At the r2SCAN+rVV10 level, monoclinic Ba2MgIn2Bi4 in C2/m, monoclinic shows a Mg quadrupolar coupling constant C_Q (absolute value) of 2.47 MHz, a Mg NQR frequency ν_NQR (highest line) of 0.700 MHz, an EFG tensor eigenvalue V_zz for In of 8.89 ×10²¹ V/m², an EFG asymmetry parameter η at the In site of 0.78, an In quadrupolar coupling constant C_Q (absolute value) of 166 MHz and an In NQR frequency ν_NQR (highest line) of 26.2 MHz.

According to r2SCAN meta-GGA, orthorhombic MgGaAl6 in Amm2, orthorhombic has a Ga quadrupolar coupling constant C_Q (absolute value) of 2.63 MHz and a Ga NQR frequency ν_NQR (highest line) of 1.38 MHz.

At the r2SCAN meta-GGA level, orthorhombic BaCuSn2 in Cmcm, orthorhombic shows a Cu quadrupolar coupling constant C_Q (absolute value) of 4.97 MHz and a Cu NQR frequency ν_NQR (highest line) of 2.83 MHz.

At the r2SCAN meta-GGA level, orthorhombic BaSrPt10 in Pmmm, orthorhombic shows a Sr quadrupolar coupling constant C_Q (absolute value) of 50.6 MHz and a Sr NQR frequency ν_NQR (highest line) of 8.43 MHz.